## Sn4CdSeTe4 (R3m), using the Sn4GeSeTe4 cell parameters
DFT (r2SCAN) results
lowest ω_opt(Γ) (< 0 if imaginary): 20.60 cm-1

## Cu2ZnSnSe4 (I-42m), biaxial ε∥ = -2%, (110) plane
DFT-PBEsol results
lowest ω_opt(Γ) (< 0 if imaginary): 51.78 cm-1

## In2C3N6 (C2/m), using the Y2C3N6 cell parameters
DFT (r2SCAN) results
lowest ω_opt(Γ) (< 0 if imaginary): -153.2 cm-1

## CoBiS (Pmn2_1)
DFT (r2SCAN) results
lowest ω_opt(Γ) (< 0 if imaginary): 86.52 cm-1

## Rb5NaO2Te (P4/mmm)
DFT (r2SCAN) results
lowest ω_opt(Γ) (< 0 if imaginary): 45.55 cm-1

## SrPdF6 (Fm-3m), (001) in-plane biaxial strain of +3%, no out-of-plane cell relaxation
DFT-PBEsol results
lowest ω_opt(Γ) (< 0 if imaginary): 32.21 cm-1
mean high-frequency relative permittivity: 2.208
n∞ (orientational average): 1.486
linear birefringence (e-ray index minus o-ray index): 0.007

## L21 TaFe2Al, biaxial ε∥ = +1.6%, (110) plane
DFT-PBEsol results
lowest ω_opt(Γ) (< 0 if imaginary): 201.9 cm-1
κl,avg (300 K): 23.21 W m-1 K-1
average lattice thermal conductivity of the isotopically pure crystal at 300 K: 23.44 W m-1 K-1

## LuBiO4 (C2/c)
DFT-PBEsol results
lowest ω_opt(Γ) (< 0 if imaginary): 85.92 cm-1

## Co5Al4Ge (P4/mmm)
DFT-PBEsol results
lowest ω_opt(Γ) (< 0 if imaginary): 91.24 cm-1

## W3Mo3Al2C4 (P-3m1)
PET-OMat-S (machine-learned potential) results
lowest ω_opt(Γ) (< 0 if imaginary): 46.66 cm-1

## NaHS (P2_1/m)
PET-MAD-S 1.6+D3(BJ) (machine-learned potential) results
lowest ω_opt(Γ) (< 0 if imaginary): 79.53 cm-1

## L12 AuNi3
DFT-PBEsol results
lowest ω_opt(Γ) (< 0 if imaginary): 141.7 cm-1